Bi2V3S6 (P63/mcm) by r2SCAN => formation enthalpy -0.90 eV/atom
MoNbTi (Fmm2) by r2SCAN+rVV10 => formation enthalpy -0.02 eV/atom
BaGa2Mg4Si (P4/mmm) by r2SCAN+rVV10 => formation enthalpy -0.31 eV/atom
Au3La2MgZn4 (P-4m2) by r2SCAN => formation enthalpy -0.56 eV/atom